Simulation summary

- MnMo2O7 in R-3, No. 148: PBE+U volume of the unit cell (hexagonal axes) 660.9 Å³, number of atoms in the cell 30
- Zn2Si2AsP3 in C2, No. 5: DFT-r2SCAN unit cell volume 312.2 Å³, number of formula units Z 2, volume per atom 19.51 Å³
- PtAu4 in I4/m, No. 87: DFT-r2SCAN unit cell volume (10 atoms) 170.2 Å³, volume per atom 17.02 Å³
- Bi2NiHfO6 in P-1, No. 2: r2SCAN+U+rVV10 cell volume V 1162 Å³, number of formula units Z 8, volume per atom 14.53 Å³
- Li3CaGa2 in C2/m, No. 12: DFT-PBEsol unit cell volume (Z = 4) 452.4 Å³
- fcc In: WC unit-cell volume 104.1 Å³, number of atoms in the cell 4
- ordered Hf0.5Ti0.5O2 in I41/amd, No. 141: PET-OMat-S (machine-learned potential) cell volume 296.2 Å³, number of atoms in the cell 24
- Pb5BiTe6 in P-3m1: vdW-DF-cx volume of the conventional unit cell 403.1 Å³, number of formula units Z 1
- Sr2BiTaO6 in Pmm2, No. 25: PET-OMAD-S+D3(BJ) (machine-learned potential) volume of the unit cell 160.1 Å³, number of atoms in the cell 10
- Ta2TiC3 in Immm: DFT-r2SCAN unit cell volume (Z = 2) 130.1 Å³
- rock-salt GaN: PET-OMat-S (machine-learned potential) unit cell volume 78.15 Å³, number of formula units Z 4, volume per atom 9.769 Å³
- NbSi2C3 in I-4m2, No. 119: MS1 cell volume 140.3 Å³, number of formula units Z 2, volume per atom 11.69 Å³
- Nb3HfO8 in Imm2: MACE-MPA-0 (machine-learned potential) cell volume 596.8 Å³, number of formula units Z 4
- ordered Hg0.2Mg0.8S0.4Te0.6 in R3m, No. 160: PET-OMAD-S (machine-learned potential) unit cell volume (hexagonal axes) 868.8 Å³, number of atoms in the cell 30, volume per atom 28.96 Å³
- ordered SnS0.4Se0.6 in I4/mmm, No. 139: MACE-MPA-0 (machine-learned potential) unit cell volume (20 atoms) 533.7 Å³
- YCu2O4 in C2/c: DFT-HSE06 cell volume V (Z = 4) 303.2 Å³
- HgSe in Pmn21: DFT-HSE06 unit cell volume (Z = 6) 333.4 Å³
- AlGa2P3 in I-4m2, No. 119: CHGNet 0.3.0 (machine-learned potential) unit-cell volume 250.5 Å³, number of formula units Z 2, volume per atom 20.88 Å³
- Al2B2As3P in Pm, No. 6: AM05 unit-cell volume 137.4 Å³, number of formula units Z 1
- Cu2HgSnS4 in I-42m: DFT-HSE06 cell volume 345.8 Å³, number of atoms in the cell 16
- Sr4FeBe(CN)4 in C2/m, No. 12: DFT-r2SCAN unit-cell volume 469.6 Å³, number of atoms in the cell 28, volume per atom 16.77 Å³
- HoNi2Si3 in I4/mmm, No. 139: DFT-r2SCAN cell volume 355.9 Å³, number of atoms in the cell 24
- Cu: DFT-PBE cell volume V 48.01 Å³, number of atoms in the cell 4
- HfI4 in C2/c, No. 15: r2SCAN+rVV10 unit cell volume (Z = 8) 1614 Å³
- EuB6 in Pm-3m, No. 221: DFT-r2SCAN unit cell volume 71.61 Å³, number of formula units Z 1, volume per atom 10.23 Å³
- ordered WS1.5Te0.5 in Imm2, No. 44: DFT (LDA) cell volume (24 atoms) 461.1 Å³
- Zn3HgSe4 in Cm: Stillinger-Weber (force field) unit cell volume 384.0 Å³, number of formula units Z 2, volume per atom 24.00 Å³
- KTaOCl4 in C2/m, No. 12: DFT-r2SCAN unit cell volume (Z = 2) 345.9 Å³, volume per atom 24.71 Å³
- Tl2SeBr6 in P21/c, No. 14: r2SCAN+rVV10 unit-cell volume (18 atoms) 547.0 Å³
- InFeF6 in P-1: SevenNet-l3i5 (machine-learned potential) unit cell volume (Z = 1) 121.7 Å³
- BaPdAlGa in R3m, No. 160: DFT-r2SCAN volume of the unit cell (hexagonal axes) 305.2 Å³, number of atoms in the cell 12
- ScCoTe in F-43m, No. 216: SevenNet-0 (machine-learned potential) unit cell volume 223.6 Å³, number of atoms in the cell 12, volume per atom 18.63 Å³